{"compound": "Ca₂RuInN", "space_group": "P4/mmm, no. 123", "method": "r2SCAN", "remark": "metallic, and in good metals electrons carry most of the heat", "B/G ratio": 1.71, "longitudinal sound velocity [km s⁻¹]": 5.31, "transverse acoustic velocity [km s⁻¹]": 3.05, "average speed of sound [km s⁻¹]": 3.38, "Debye temperature TD [K]": 374, "amorphous limit of the lattice thermal conductivity [W/(m K)]": 0.87}